| compound | symmetry | case | functional | remark | result |
|---|---|---|---|---|---|
| triclinic BaSr2Si3O9 | P-1 | - | r2SCAN | - | distance to the next valence band 0.25 eV |
| tetragonal CuAlO2 | I-42d | - | N12 | - | formation energy -1.92 eV per atom |
| trigonal Ti2Ge3C5 | P3m1 | - | LDA | - | calculated band gap 0.99 eV |
| orthorhombic Sr2MnScSe5 | Cmc21 | - | r²SCAN+rVV10 | - | magnetisation 0.20 T; spin polarisation at Fermi level 100 % |
| orthorhombic FeS2 | - | (101) surface plane, outermost layer S, subsurface Fe | r2SCAN | - | outer atoms move out from slab middle (S) -0.07 Å |
| monoclinic Fe2Ni8Sn | C2/m | - | r²SCAN + SOC | - | spin magnetisation 0.95 T |
| monoclinic Sr2MgCl6 | P21/c | - | HSE06 | - | calculated least direct gap 6.97 eV; calculated band gap with spin-orbit coupling 6.96 eV |
| alpha-Na2PtO3 | C2/c | - | HSE06 | - | calculated least direct gap 3.32 eV |
| monoclinic Nb5V2Mo4 | C2/m | - | r2SCAN | - | interband ε2 (3 eV) 21; interband ε2 (5 eV) 17 |
| Ba9Y2Si6O24 | R-3 | - | r2SCAN | - | formation energy -3.33 eV per atom |
| orthorhombic NbO2I | Pnma | - | HSE06 | - | calculated least direct gap 1.90 eV; calculated band gap with spin-orbit coupling 1.67 eV; calculated least direct gap with spin-orbit coupling 1.89 eV |
| triclinic Y2MgCrO6 | P-1 | - | r²SCAN+U | - | elastic constant (C11) 234 GPa; elastic constant (C12) 130 GPa; elastic constant (C13) 122 GPa; elastic constant (C22) 329 GPa; elastic constant (C23) 107 GPa; elastic constant (C33) 243 GPa |
| VSeS | R-3m | - | r²SCAN+rVV10 | - | density 4.65 g/cm³ |
| monoclinic Lu2TiO5 | C2/c | - | HSE06 | - | electronic permittivity 4.28; refractive index 2.07; birefringence 0.082; reflectance below the gap 0.121; electronic polarisability 12.5 Å³ per formula unit |
| orthorhombic PdZn2Al6 | Immm | - | r2SCAN | - | wavelength (dip in reflectance) 720 nm; reflectance (dip in reflectance) 39 % |
| Nb2CoPd | P4/mmm | - | r2SCAN | - | permittivity at 633 nm (ε1) -8.4; permittivity at 633 nm (ε2) 27 |
| monoclinic Pd2Se | C2/c | - | r2SCAN | - | bulk modulus 131 GPa |
| triclinic Na2AgSnCl8 | P-1 | - | HSE06 | - | calculated least direct gap 1.65 eV; calculated band gap with spin-orbit coupling 1.61 eV |
| BeSnSb2 | - | film with its surfaces parallel to the (110) planes, about 11 Å thick (on the ordered crystal's own axes), with P for the outermost Sb | HSE06 | - | calculated band gap 0.48 eV |
| SrSi23 | Pm-3n | - | r2SCAN | - | elastic constant (C11) 146 GPa; elastic constant (C12) 51.6 GPa; elastic constant (C44) 59.4 GPa |
| Y2InGe2 | Cmmm | - | r2SCAN | - | resistivity times mean free path along worst axis 27.1 ×10⁻¹⁶ Ω m² |
| rhombohedral COTe | R3m | - | optB88-vdW | doubtful: the differences between the cells may be largely numerical noise or rounding | lowest optical phonon at the zone centre (negative if imaginary) 78.10 cm⁻¹ |
| LaSiO3F | P-62c | electrons | r²SCAN + SOC | The electrons are so heavy that they may hop rather than move in bands, which the calculation assumes | Seebeck coefficient at 900 K (doping 1e+18 per cm³) -935 μV/K; Seebeck coefficient at 900 K (doping 1e+19 per cm³) -737 μV/K; Seebeck coefficient at 900 K (doping 1e+20 per cm³) -538 μV/K; Seebeck coefficient at 900 K (doping 1e+21 per cm³) -339 μV/K |
| orthorhombic Al2O3 | Pbca | at 600 K | r2SCAN | - | median free path (heat carriers) 14 nm; median speed (heat carriers) 6.0 km/s; median lifetime (heat carriers) 2.2 ps |
| Fe3Ir4Ga | P4/mmm | - | SevenNet-0 (machine-learned potential) | doubtful: it relaxed to a cell whose proportions differ from the given one's by over 8% | lowest optical phonon at the zone centre (negative if imaginary) -39.37 cm⁻¹ |
| Au3Al | Immm | - | r2SCAN | - | mean Bader charge (Au) -0.64 e; mean Bader charge (Al) 1.92 e |
| CaNi2In2 | C2/m | - | r2SCAN | - | mean Bader charge (Ca) 1.39 e; mean Bader charge (Ni) -0.66 e; mean Bader charge (In) -0.03 e |
| monoclinic ZrO2 | - | Y_{Zr}–Al_{Zr} center | HSE06 | - | net spin moment (charge -2) 0 μB |
| orthorhombic Pd4GeSi | Pnma | - | r2SCAN | - | volume 14.6 Å³ per atom |
| monoclinic Pb2SnF8 | C2/m | - | r2SCAN | - | energy above hull 0.0 meV/atom; cohesive energy 4.11 eV/atom; density 6.20 g/cm³; formation energy with spin-orbit coupling -2.590 eV/atom |
| tetragonal Nb8SeS3 | I4mm | - | HSE06+D3(BJ) | - | calculated band gap 0.00 eV |
| rock-salt SnSe | - | - | WC | doubtful: it includes the strain energy of another functional's geometry | energy relative to the I4/mmm structure -58.23 meV/atom |